compound, space group, system, theory, adsorption energy of COOH by RPBE [eV], adsorption energy of HCOO by RPBE [eV], adsorption energy of COOH less that of HCOO by RPBE [eV]
Ce1 Cu1 In1, P-62m, (11-21) surface plane, RPBE, -1.46, -2.77, 1.311